First-principles data

compound; space group; functional; rigidity modulus [GPa]; Young modulus [GPa]; Poisson's ratio; crystallographic density Dx [g cm⁻³]; B [GPa]; universal elastic anisotropy index
Ti3NiPt2Ga2Al; Amm2; r2SCAN; 75.3; 197; 0.31; 9.39; 167; 0.69